Simulation summary

In$_2$SSn in #122, ε = +2.25% along [110], all other strain components zero; DFT (PBEsol); softest optical mode frequency at q = 0 (negative if unstable): 38.86 cm^-1
NbRh$_2$Zn in #139; DFT (r2SCAN); softest optical mode frequency at q = 0 (negative if unstable): 152.3 cm^-1
PNSe in P32; DFT (LDA); softest optical mode frequency at q = 0 (negative if unstable): 68.03 cm^-1
AsCa$_2$HgN in #123, using the Ca$_2$HgNSb cell parameters; PET-OMAD-S (machine-learned potential); softest optical mode frequency at q = 0 (negative if unstable): -43.46 cm^-1
monoclinic HfMo$_2$O$_8$ in #15; DFT (r2SCAN); softest optical mode frequency at q = 0 (negative if unstable): 68.84 cm^-1
Hf$_3$Nb$_5$Ru$_4$ in #139, ε_[001] = +1%, uniaxial; DFT (PBEsol); softest optical mode frequency at q = 0 (negative if unstable): 78.71 cm^-1
Na2Li2BaP2 in R-3m; DFT (r2SCAN); softest optical mode frequency at q = 0 (negative if unstable): 81.85 cm^-1; average ε$_∞$: 6.691; orientationally averaged refractive index in the long-wavelength limit: 2.587
Ir$_2$Mg$_6$Rh in #164; DFT (PBEsol); softest optical mode frequency at q = 0 (negative if unstable): 67.28 cm^-1; phonon-limited in-plane resistivity ρ$_{ab}$ at room temperature: 8.707 μΩ·cm; c-axis resistivity due to electron-phonon scattering at room temperature: 13.22 μΩ·cm; EPC constant λ: 0.199; electronic mean free path ℓ at room temperature: 16.31 nm